formula  space group  functional  result
Ba3Bi2O6  I4/mmm  DFT (r2SCAN)  Fröhlich polaron constant α of conduction electrons 2.39; conduction-band polaron binding energy 119 meV; electron-polaron mass m_pol 1.1 m_e; dimensionless Fröhlich hole–phonon coupling constant 1.59; hole polaron binding energy 78 meV; m* (hole polaron) 0.40 m_e
monoclinic ZnGeO3  C2/c  DFT (r2SCAN)  Fröhlich polaron constant α of conduction electrons 1.47; conduction-band polaron binding energy 90 meV; electron-polaron mass m_pol 0.39 m_e; dimensionless Fröhlich hole–phonon coupling constant 3.90; hole polaron binding energy 246 meV; m* (hole polaron) 5.1 m_e
tetragonal MgCu2O4  I41/a  DFT (r2SCAN)  Fröhlich polaron constant α of conduction electrons 1.28; conduction-band polaron binding energy 50 meV; electron-polaron mass m_pol 2.6 m_e; dimensionless Fröhlich hole–phonon coupling constant 1.62; hole polaron binding energy 67 meV; m* (hole polaron) 4.6 m_e
weberite-type TaY3O7  C2221  DFT (r2SCAN)  Fröhlich polaron constant α of conduction electrons 3.32; conduction-band polaron binding energy 253 meV; dimensionless Fröhlich hole–phonon coupling constant 3.86; hole polaron binding energy 297 meV; m* (hole polaron) 5.2 m_e; average LO phonon energy 73 meV